Q: What does r2SCAN with HSE06 band edges give for a W self-interstitial in Bi2W2O9 in Pbcn, #60 (remark: further charges may be stable)?
A: The unpaired electrons (charge 0) is 0.00.

Q: What does r2SCAN with HSE06 band edges give for a F-on-O substitution in LaV2O6(IO3) in Pbcm, #57 (Wyckoff 4d, x = 0.48, y = 1.0, z = 0.25)?
A: The unpaired electrons (charge +1) is 0.00, the unpaired electrons (charge 0) is 1 and the unpaired electrons (charge -1) is 0.00.

Task: estimate the r2SCAN with HSE06 band edges result for a vanadium-on-Al substitution in Al4SnO7 in Pmn21, #31 (site 4b, x/a = 0.24, y/b = 0.67, z/c = 0.01).
Answer: unpaired electrons (charge +2) 0.00, unpaired electrons (charge +1) 1, unpaired electrons (charge 0) 2, unpaired electrons (charge -1) 3 and unpaired electrons (charge -2) 4

Task: estimate the r2SCAN with HSE06 band edges result for a F-on-O substitution in La3CoWO6S3 in P63/m, #176 (remark: further charges may be stable).
Answer: unpaired electrons (charge +1) 0.00 and unpaired electrons (charge 0) 1

Task: estimate the r2SCAN with HSE06 band edges result for a N-on-O substitution in ordered Hf0.5Zr0.5O2 in P-1, #2 (atomic position 2i: 0.43, 0.17, 0.34) (remark: further charges may be stable).
Answer: unpaired electrons (charge +3) 0.00, unpaired electrons (charge +2) 1, unpaired electrons (charge +1) 0.00, unpaired electrons (charge 0) 1 and unpaired electrons (charge -1) 0.00

Q: What does r2SCAN with HSE06 band edges give for a Hg-site vacancy in defect chalcopyrite HgAl2Se4 in I-4, #82 (remark: further charges may be stable)?
A: The unpaired electrons (charge +2) is 0.00, the unpaired electrons (charge -1) is 1 and the unpaired electrons (charge -2) is 0.00.

Q: What does r2SCAN with HSE06 band edges give for Si vacancy in ZnGa2SiAs4 in I-42m?
A: The unpaired electrons (charge +2) is 0.00, the unpaired electrons (charge 0) is 0.00, the unpaired electrons (charge -2) is 2, the unpaired electrons (charge -3) is 1 and the unpaired electrons (charge -4) is 0.00.

Q: What does r2SCAN with HSE06 band edges give for a N-on-O substitution in Cs2UO2(P2O7) in Pmmn, #59 (site 2b, x/a = 0.25, y/b = 0.75, z/c = 0.09)?
A: The unpaired electrons (charge 0) is 1 and the unpaired electrons (charge -1) is 0.00.

Q: What does r2SCAN with HSE06 band edges give for Li on Sr's site in SrHg2O2Cl2 in P21/c (remark: further charges may be stable)?
A: The unpaired electrons (charge 0) is 1 and the unpaired electrons (charge -1) is 0.00.

Q: What does r2SCAN+rVV10 with HSE06 band edges give for a Cl-on-O substitution in C9H5CrNO4 in P21/c, #14 (at (0.45, 0.62, 0.05) on a 4e lattice site)?
A: The unpaired electrons (charge +1) is 0.00, the unpaired electrons (charge 0) is 1 and the unpaired electrons (charge -1) is 0.00.

Q: What does r2SCAN with HSE06 band edges give for a Ga-site vacancy in GaP (remark: further charges may be stable)?
A: The unpaired electrons (charge +3) is 0.00, the unpaired electrons (charge +1) is 0.00, the unpaired electrons (charge -2) is 1 and the unpaired electrons (charge -3) is 0.00.

Task: estimate the r2SCAN with HSE06 band edges result for a N-on-O substitution in Mo2O4(P2O7) in Pnma, #62 (Wyckoff position 4c at (0.41, 0.25, 0.86)).
Answer: unpaired electrons (charge +1) 0.00, unpaired electrons (charge 0) 1 and unpaired electrons (charge -1) 0.00

Task: estimate the r2SCAN with HSE06 band edges result for a Ga-site vacancy in ZnGaAlO4 in Imma, #74.
Answer: unpaired electrons (charge -2) 1 and unpaired electrons (charge -3) 0.00

Task: estimate the r2SCAN with HSE06 band edges result for a Sn-on-Sb substitution in monoclinic NaSbS2 in C2/c, #15 (remark: further charges may be stable).
Answer: unpaired electrons (charge 0) 1 and unpaired electrons (charge -1) 0.00

Q: What does r2SCAN with HSE06 band edges give for an In-on-Ge antisite defect in cubic In2Ge2O7 (remark: further charges may be stable)?
A: The unpaired electrons (charge +1) is 0.00, the unpaired electrons (charge 0) is 1 and the unpaired electrons (charge -1) is 0.00.

Task: estimate the r2SCAN with HSE06 band edges result for Ba on Ag's site in BaAg2MgV2O8 in P-3 (remark: further charges may be stable).
Answer: unpaired electrons (charge +1) 0.00 and unpaired electrons (charge 0) 1